{"formula": "PaAsO", "sg": "No. 129", "xc": "r2SCAN meta-GGA", "unit-cell volume [Å³]": 103.5, "number of atoms in the cell": 6}
{"formula": "Cu2ZnSiS4", "sg": "Pmn21", "xc": "r2SCAN meta-GGA", "unit cell volume (Z = 2) [Å³]": 286.6}
{"formula": "β-dimagnesium diphosphate", "sg": "No. 12", "xc": "r²SCAN+rVV10", "volume of the conventional unit cell (22 atoms) [Å³]": 232.5}
{"formula": "Zn4HgCdTe6", "sg": "No. 156", "xc": "HSE06 hybrid DFT", "unit cell volume [Å³]": 373.2, "number of atoms in the cell": 12}
{"formula": "PdBa6Sb2", "sg": "No. 189", "xc": "r²SCAN+rVV10", "unit cell volume [Å³]": 357.4, "number of formula units Z": 1}
{"formula": "V2Gd3N6", "sg": "No. 139", "xc": "r2SCAN meta-GGA", "unit cell volume (22 atoms) [Å³]": 275.0, "volume per atom [Å³]": 12.50}
{"formula": "Nb2MnN3", "sg": "No. 194", "xc": "r2SCAN meta-GGA", "unit cell volume [Å³]": 247.7, "number of atoms in the cell": 24, "volume per atom [Å³]": 10.32}
{"formula": "ordered Mg0.25Cd0.75Te", "sg": "No. 25", "xc": "AM05", "unit cell volume [Å³]": 277.6, "number of atoms in the cell": 8, "volume per atom [Å³]": 34.70}
{"formula": "PbNiO3 (lead nickelate)", "sg": "No. 161", "xc": "r²SCAN+U+rVV10", "volume of the conventional unit cell (hexagonal axes) [Å³]": 351.0, "number of formula units Z": 6}
{"formula": "Pd4InGa", "sg": "P-6m2", "xc": "MACE-MPA-0 (machine-learned potential)", "volume of the unit cell [Å³]": 97.41, "number of formula units Z": 1, "volume per atom [Å³]": 16.23}
{"formula": "Pd4Ag", "sg": "R-3m", "xc": "r2SCAN meta-GGA", "unit cell volume (hexagonal axes, Z = 3) [Å³]": 229.8, "volume per atom [Å³]": 15.32}
{"formula": "ZnPtPdTi", "sg": "No. 216", "xc": "r2SCAN meta-GGA", "unit cell volume (16 atoms) [Å³]": 236.6}
{"formula": "NbC (columbium carbide)", "sg": "No. 216", "xc": "PET-MAD-S 1.6 (machine-learned potential)", "cell volume [Å³]": 113.0, "number of formula units Z": 4}
{"formula": "PtCu2Y2SrBa2O10", "sg": "No. 12", "xc": "r²SCAN+U+rVV10", "unit cell volume [Å³]": 497.9, "number of atoms in the cell": 36}
{"formula": "Hg2CdMg2Te5", "sg": "No. 21", "xc": "PET-MAD-S 1.6 (machine-learned potential)", "conventional cell volume [Å³]": 1388, "number of atoms in the cell": 40}
{"formula": "C17H20F2N4O3S", "sg": "No. 1", "xc": "r²SCAN+rVV10", "volume of the conventional unit cell [Å³]": 414.1, "number of atoms in the cell": 47}
{"formula": "ordered Zr0.5Ti0.5O2", "sg": "No. 115", "xc": "GGA-PBEsol", "conventional cell volume (6 atoms) [Å³]": 62.42}
{"formula": "PbO (plumbous oxide)", "sg": "No. 136", "xc": "HSE06 hybrid DFT", "unit-cell volume (8 atoms) [Å³]": 157.8}
{"formula": "PbSe (lead monoselenide)", "sg": "No. 186", "xc": "rev-vdW-DF2", "cell volume (Z = 4) [Å³]": 255.6, "volume per atom [Å³]": 31.96}
{"formula": "Ga2Se2S", "sg": "I41md", "xc": "SevenNet-0 (machine-learned potential)", "unit cell volume (Z = 4) [Å³]": 573.2}
{"formula": "Sn4CuAu3", "sg": "No. 51", "xc": "GGA-PBEsol", "cell volume [Å³]": 344.7, "number of formula units Z": 2, "volume per atom [Å³]": 21.54}
{"formula": "Ir2Y3", "sg": "No. 148", "xc": "r2SCAN meta-GGA", "conventional cell volume (hexagonal axes) [Å³]": 1054, "number of formula units Z": 9}
{"formula": "Ge4Sn", "sg": "No. 12", "xc": "PET-OMAD-S (machine-learned potential)", "volume of the unit cell [Å³]": 500.3, "number of formula units Z": 4}
{"formula": "RuNdSi", "sg": "No. 129", "xc": "GGA-PBE", "conventional cell volume [Å³]": 124.4, "number of formula units Z": 2, "volume per atom [Å³]": 20.74}